Simulation summary

r2SCAN+rVV10 gives Pnma PtSi(011) on F-43m InP(110) (remark: this method failed a lab check: work of separation) a work of separation of 1.52 J m⁻².
r2SCAN gives orthorhombic ZrGe₃ in Cmcm, No. 63 a bulk modulus B0 of 108 GPa.
r2SCAN predicts that the (110) face of orthorhombic Ba₃Cu₄Sb₄ in Immm, No. 71 has a specific surface energy of 0.44 J m⁻².
r2SCAN gives tetragonal Cd₃BeS₄ in I4̄2m, No. 121 an average longitudinal optical (LO) phonon energy of 39 meV.
MACE-MPA-0 (machine-learned potential) gives trigonal BaLaCu₂Sn₂ in P3̄m1, No. 164 a lowest zone-centre optic mode frequency (negative when imaginary) of 60.51 cm^-1.
DD-r2SCANH with spin-orbit coupling predicts that Mg3MoO6 in R-3 has a theoretical Eg of 4.69 eV.
r2SCAN predicts that cubic MgIrPdZn in F4̄3m, No. 216 has an absorption cross section per unit volume of a small sphere in water from 400 to 700 nm of 20 μm²/μm³ and an absorption cross section per unit volume of a small sphere in water from 700 to 1350 nm of 5.1 μm²/μm³.
r2SCAN+rVV10 predicts that Li2TlTmCl6 in R-3 has a formation energy per atom of -2.16 eV/atom.
SevenNet-0 (machine-learned potential) gives rhombohedral Fe₂Ni₂Ga in R3̄m, No. 166 (fixed Fe₂Ni₂Al cell) (remark: without LO-TO splitting) a highest Γ-point phonon frequency of 238 cm^-1.
r2SCAN+U shifted to the HSE06 gap predicts that monoclinic SrCr(PO₄)₂ in C2/m, No. 12 has a n (λ = 589 nm, E at 35° to a) of 1.78, an index of refraction at 589 nm for light polarized 40° from the c-axis of 2.11 and a refractive index along the b axis at 589 nm of 2.17.
DD-RSH-CAM gives a Se-on-P substitution in monoclinic SrCa₄P₈ in C2/m, No. 12 (8j site at (0.22, 0.35, 0.73)) an ε(0/+) − Ev of 1.41 eV, an Ec − ε(0/+) of 0.57 eV, an ε(−/0) − Ev of 1.49 eV and an Ec − ε(−/0) of 0.49 eV.
r2SCAN predicts that tetragonal K₂CdPbO₄ in I4̄2m, No. 121 has a formation energy per atom of -1.23 eV/atom.